Calculated properties

DFT-HSE06 predicts that monoclinic AgLiO2 (No. 12) has a conventional cell volume (8 atoms) of 87.19 Å³ and a volume per atom of 10.90 Å³.
r2SCAN+rVV10 predicts that rhombohedral NbTlCl6 (No. 148) has a unit-cell volume (hexagonal axes, Z = 3) of 622.8 Å³.
TM predicts that orthorhombic ordered CaMg0.5Zn0.5Ga2Al (No. 21) has a volume of the unit cell (20 atoms) of 389.7 Å³.
DFT-r2SCAN predicts that orthorhombic ZnRh3 (No. 65) has a cell volume V of 109.0 Å³ and a number of atoms in the cell of 8.
DFT-r2SCAN gives trigonal FrCm(SeO4)2 (No. 147) a unit-cell volume (12 atoms) of 245.6 Å³.
DFT-PBEsol predicts that monoclinic InGaZnO4 (IGZO) (No. 8) has a volume of the unit cell of 163.9 Å³ and a number of atoms in the cell of 14.
r2SCANh gives monoclinic Zn16Si15CAs16P16 (No. 5) a volume of the conventional unit cell (128 atoms) of 2531 Å³ and a volume per atom of 19.77 Å³.
DFT-PBEsol gives trigonal Nb4Hf2CN5 (No. 156) a unit cell volume of 131.0 Å³ and a number of formula units Z of 1.
PET-OMat-S (machine-learned potential) gives trigonal InGaSb2 (No. 156) a unit cell volume of 133.4 Å³ and a number of formula units Z of 1.
DFT (LDA) predicts that hexagonal yttrium disilicide has a cell volume (Z = 1) of 54.12 Å³.
r2SCAN+rVV10 gives triclinic NbSeSBr2 (No. 2) a unit cell volume (10 atoms) of 253.8 Å³.
HSE06+D3 predicts that monoclinic SnAu2HgTe2Se2 (No. 5) has a unit cell volume (Z = 2) of 441.3 Å³ and a volume per atom of 27.58 Å³.
DFT-r2SCAN predicts that rhombohedral Al2Tl3F9 (No. 167) has a cell volume (hexagonal axes, Z = 6) of 1296 Å³.
r2SCAN+rVV10 gives tetragonal ordered Pd2In0.5Al0.5 (No. 129) a cell volume of 182.0 Å³ and a number of atoms in the cell of 12.
DFT-r2SCAN gives orthorhombic Ru3Pb3O10 (No. 44) a unit-cell volume of 1647 Å³, a number of atoms in the cell of 128 and a volume per atom of 12.87 Å³.
revTPSS predicts that trigonal ordered Si0.5Sn0.5 (No. 156) has a unit cell volume (10 atoms) of 273.4 Å³.
r2SCAN-L predicts that tetragonal ordered RhNiAs0.5P0.5 (No. 99) has a unit-cell volume of 76.44 Å³ and a number of atoms in the cell of 6.
GFN1-xTB (tight binding) gives tetragonal NiCo2Si6 (No. 139) a volume of the conventional unit cell (18 atoms) of 251.9 Å³.
SevenNet-l3i5 (machine-learned potential) gives α-iron a unit cell volume (2 atoms) of 22.97 Å³ and a volume per atom of 11.48 Å³.
r2SCAN+rVV10 predicts that cubic Cs2HfI6 (cesium hafnium iodide) (No. 225) has a conventional cell volume (Z = 4) of 1553 Å³.
DFT (LDA) gives L10 CoPt (P4/mmm) a cell volume V of 25.16 Å³, a number of atoms in the cell of 2 and a volume per atom of 12.58 Å³.
BEEF-vdW gives monoclinic Nb4CN3 (No. 10) a cell volume (Z = 1) of 86.94 Å³ and a volume per atom of 10.87 Å³.
r2SCANh predicts that tetragonal Sn4Be5Cu4Li5NaSiS20 (No. 82) has a unit-cell volume of 1518 Å³ and a number of formula units Z of 2.
vdW-DF3-opt2 gives cubic MgCa2Ba (No. 225) a unit-cell volume (16 atoms) of 591.5 Å³.
DFT-PBEsol predicts that monoclinic Ti2NbHfO8 (No. 8) has a unit cell volume (24 atoms) of 310.9 Å³.
PBE+U predicts that rhombohedral FeMnBa2O6 (No. 166) has a cell volume (hexagonal axes) of 802.2 Å³ and a number of formula units Z of 6.
DFT-PBEsol predicts that tetragonal ZrNbO4 (No. 115) has a unit cell volume (6 atoms) of 63.65 Å³ and a volume per atom of 10.61 Å³.
DFT-HSE06 predicts that CaPtSn2Si (I4mm) has a volume of the conventional unit cell of 225.1 Å³ and a number of atoms in the cell of 10.
DFT-r2SCAN predicts that tetragonal Ga4Cu2Fe (No. 139) (remark: doubtful: a missing or small moment may come from starting with too little spin, or none) has a cell volume V of 193.9 Å³ and a number of atoms in the cell of 14.
MACE-MPA-0 (machine-learned potential) predicts that AuCr2RuO4 (C2/m) (remark: not the ground state) has a unit-cell volume (16 atoms) of 197.1 Å³.
DFT-r2SCAN predicts that trigonal LaYO3 (lanthanum yttrium oxide) (No. 156) has a unit cell volume of 74.94 Å³ and a number of formula units Z of 1.
r2SCAN+rVV10 predicts that rock-salt LaS (Fm-3m) has a volume of the conventional unit cell (8 atoms) of 201.9 Å³.